Within r2SCAN meta-GGA, Ca2SnO4 in Pbam is found to have a 44 component of the elastic stiffness tensor in Voigt notation of 84.3 GPa, a 55 component of the elastic stiffness tensor in Voigt notation of 51.4 GPa and a 66 component of the elastic stiffness tensor in Voigt notation of 75.7 GPa.